{"formula": "Fe2(TeO3)Cl2", "sg": "P21/m", "xc": "r²SCAN+U+rVV10", "conduction-band effective mass at 3° from the a axis [m₀]": 1.4, "electron effective mass along the b axis [m₀]": 2.5, "effective electron mass at 3° to the ab-plane normal [m₀]": 2.7}
{"formula": "C9H8O4", "sg": "P-1, No. 2", "xc": "r²SCAN + spin-orbit coupling", "spin-splitting energy ΔE (VB) [meV]": 0.00, "linear spin-splitting coefficient for holes [eV Å]": 0.00, "spin-splitting energy ΔE (CB) [meV]": 0.00, "spin-splitting parameter α of the conduction band [eV Å]": 0.00}
{"formula": "amorphous AsSe (atomic ratio As:Se = 15:85)", "xc": "r²SCAN+rVV10", "remark": "a learned potential made the glass", "harmonic heat capacity at 500 K [J g⁻¹ K⁻¹]": 0.313, "harmonic heat capacity at 600 K [J g⁻¹ K⁻¹]": 0.314}
{"formula": "Ru4ZnSi3", "sg": "P4/mmm, No. 123", "xc": "r2SCAN meta-GGA", "spectral extent of optical hyperbolicity [eV]": 0.00, "⟨ε_2^inter⟩ (800–2500 nm)": 10}
{"formula": "Cr2NiB2", "sg": "Immm, No. 71", "xc": "r2SCAN meta-GGA", "remark": "may be too low, without LO-TO splitting", "upper limit of the phonon spectrum [cm-1]": 891}
{"formula": "CaLa2Ag6", "sg": "P6/mmm, No. 191", "xc": "r2SCAN meta-GGA", "single-crystal elastic constant C11 [GPa]": 97.6, "single-crystal elastic constant C12 [GPa]": 74.9, "single-crystal elastic constant C13 [GPa]": 40.7, "single-crystal elastic constant C33 [GPa]": 47.9, "single-crystal elastic constant C44 [GPa]": 16.3}
{"formula": "Mg3Bi", "sg": "Pm-3m", "xc": "r2SCAN meta-GGA", "lightness (L*)": 84, "CIELAB red-green coordinate a*": 2, "b* coordinate in CIELAB colour space": 0.00, "colour coordinate C* (CIELAB)": 2}
{"formula": "LaCuO3", "sg": "R-3c, No. 167", "case": "-1% uniaxial strain along [0001]", "xc": "r2SCAN meta-GGA", "average transverse strain [%]": 0.326}
{"formula": "C16H17F3N2O2", "sg": "P-1, No. 2", "xc": "HSE06 hybrid DFT", "calculated E_g^dir [eV]": 3.38, "calculated electronic band gap E_g with SOC included [eV]": 3.36}
{"formula": "Tl2Ca3O6", "sg": "Pbam", "xc": "r2SCAN meta-GGA", "band gap pressure coefficient [meV/GPa]": 8.7, "calculated volume deformation potential of the band gap a_V [eV]": -0.98, "calculated derivative of the smallest direct gap with respect to ln V [eV]": -0.98, "B [GPa]": 112}
{"formula": "Pd2GaAs", "sg": "P21/c, No. 14", "xc": "r2SCAN meta-GGA", "shortest Pd–As bond length [Å]": 2.49, "shortest Pd–Ga bond length [Å]": 2.51}
{"formula": "NiCoSi", "sg": "P4/nmm, No. 129", "case": "on the lattice of RuCoSi", "xc": "DFT (PBEsol)", "K_0 [GPa]": 153}
{"formula": "Mg12CuIn3", "sg": "P4/mmm, No. 123", "xc": "r2SCAN meta-GGA", "ħω_p [eV]": 6.46, "RMS Fermi velocity [×10⁵ m/s]": 9.68, "ρλ [×10⁻¹⁶ Ω m²]": 11.9, "minimum plasma energy ħω_p [eV]": 5.71, "highest plasma frequency ω_p in any direction [eV]": 6.81, "resistivity × MFP along the best axis [×10⁻¹⁶ Ω m²]": 10.8}
{"formula": "CoPtCuAl5", "case": "(110)-oriented film, about 8 Å thick", "xc": "HSE06 hybrid DFT", "calculated band-gap energy [eV]": 0.00}
{"formula": "double perovskite Ca2CoTeO6", "case": "at 600 K", "xc": "r²SCAN+U", "lattice thermal conductivity (κ_l) along [100] [W/m·K]": 2.6, "phonon thermal conductivity along b [W/m·K]": 2.6, "κ_L along c [W/m·K]": 2.7}
{"formula": "Ca3Ga2N4", "sg": "C2/c, No. 15", "case": "N_Ga center", "xc": "r²SCAN with HSE06 band edges", "E(+2/0) - E_VBM [eV]": 0.95, "E_CBM - E(+2/0) [eV]": 2.23, "E(−3/−4) - E_VBM [eV]": 2.91, "E_CBM - E(−3/−4) [eV]": 0.27}
{"formula": "RbCdTiCl6", "sg": "Cc, No. 9", "xc": "r²SCAN+U+rVV10", "Ti atomic magnetic moment μ(Ti) [μB]": 0.84}
{"formula": "alpha-Al2O3", "case": "Y_Al center", "xc": "DD-RSH-CAM", "FWHM at 300 K of the luminescence from electron capture by a centre of charge +1 [eV]": 0.96}
{"formula": "BaSbO(BO3)", "sg": "Pnma, No. 62", "case": "Sb_Ba center", "xc": "r²SCAN with HSE06 band edges", "E(+1/−3) - E_VBM [eV]": 2.99, "E_CBM - E(+1/−3) [eV]": 1.85}
{"formula": "AuCuF6", "sg": "R-3, No. 148", "xc": "DFT (PBEsol)", "atomic volume [Å^3/atom]": 13.9}
{"formula": "titanite-type CaAlSiO4F", "case": "self-localized electron", "xc": "r2SCAN meta-GGA", "remark": "no self-trapped carrier was found", "trapping energy [eV]": 0.00}
{"formula": "LaGaTe2", "sg": "P21/m, No. 11", "case": "O_Te center, site 2e at 0.7 0.25 0.42", "xc": "r²SCAN+rVV10 with HSE06 band edges", "remark": "further charges may be stable", "spectral width of the emission at T = 300 K (h⁺ capture, initial q = -2) [eV]": 0.31}
{"formula": "Ni2HfSnO6", "sg": "R3, No. 146", "xc": "r²SCAN+U", "upper limit of the phonon spectrum [cm-1]": 727, "zone-center wavenumber ν_LO of the highest longitudinal mode [cm-1]": 727, "DOS-weighted average phonon frequency ω_av [cm-1]": 353, "Debye temperature from the mean phonon frequency [K]": 677, "maximum phonon gap width Δω_max [cm-1]": 55, "energy of zero-point lattice vibrations [meV atom⁻¹]": 65.7}
{"formula": "CaMn2Sn2", "sg": "I4/mmm, No. 139", "case": "on the lattice of BaMn2Sn2", "xc": "PBEsol+SOC", "calculated band-gap energy [eV]": 0.00}
{"formula": "CsGa7", "sg": "R-3m, No. 166", "case": "free carriers (electrons)", "xc": "r²SCAN + spin-orbit coupling", "remark": "The undoped crystal's own electrons and holes change the coefficient by 10 μV/K or more up to 10²¹ per cm³ at 300 K, up to 10²¹ at 600 K and up to 10²¹ at 900 K, and the second set's often at heavier doping and lower temperature too. Those values hang on the overlap, and on giving electrons and holes the same relaxation time. r2SCAN can close a real gap. HSE06 gives these bands no gap", "thermopower S with 1e+18 carriers/cm³ at 600 K [uV/K]": -43, "thermopower S with 1e+19 carriers/cm³ at 600 K [uV/K]": -43, "thermopower S with 1e+20 carriers/cm³ at 600 K [uV/K]": -42, "thermopower S with 1e+21 carriers/cm³ at 600 K [uV/K]": -29}
{"formula": "amorphous Ga39Sn32In29 oxide", "xc": "r²SCAN+rVV10", "remark": "a learned potential made the glass; this method failed its lab check; its conductivities tend to be low", "Allen-Feldman thermal conductivity at 100 K [W/m·K]": 0.439, "Allen-Feldman thermal conductivity at 150 K [W/m·K]": 0.585, "Allen-Feldman thermal conductivity at 200 K [W/m·K]": 0.686, "Allen-Feldman thermal conductivity at 250 K [W/m·K]": 0.757, "Allen-Feldman thermal conductivity at 400 K [W/m·K]": 0.868, "Allen-Feldman thermal conductivity at 500 K [W/m·K]": 0.902}
{"formula": "rock-salt MnO", "sg": "Fm-3m", "case": "at 300 K", "xc": "r²SCAN+U", "upper cut-off frequency enclosing 50% of the integrated spectral thermal conductivity κ(ω) [cm-1]": 75, "upper cut-off frequency enclosing 90% of the integrated spectral thermal conductivity κ(ω) [cm-1]": 239}
{"formula": "TiW", "sg": "P4/nmm, No. 129", "xc": "r2SCAN meta-GGA", "magnitude of the Ti spin magnetic moment with spin-orbit coupling [μB]": 0.55, "total spin moment (SOC included) [μB per formula unit]": 0.72}
{"formula": "Sc2Ni5B4", "sg": "C2, No. 5", "xc": "r2SCAN meta-GGA", "lightness (L*)": 77, "CIELAB red-green coordinate a*": 0.00, "b* coordinate in CIELAB colour space": 7, "colour coordinate C* (CIELAB)": 7}
{"formula": "RbGdTe4", "sg": "P4/nbm, No. 125", "xc": "r²SCAN+rVV10", "largest magnetic moment from the spin density integrated over an atomic sphere [μB]": 7.07}
{"formula": "ZrSnS4", "sg": "C2/m, No. 12", "xc": "r²SCAN+rVV10", "c-axis electron effective mass [m₀]": 0.26, "electron effective mass along the b axis [m₀]": 0.49, "conduction-band effective mass along the bc-plane normal [m₀]": 2.6}
{"formula": "TlGaF6", "sg": "R-3, No. 148", "xc": "HSE06 hybrid DFT", "HSE06 conduction-band complexity factor": 1, "smallest principal electron effective mass (HSE06) [m₀]": 0.52, "effective mass m* of electrons along the axis of largest mass from the HSE06 hybrid functional [m₀]": 0.61, "assured HSE06 conduction-band complexity factor": 1, "assured m*_DOS,e (HSE06) [m₀]": 0.57}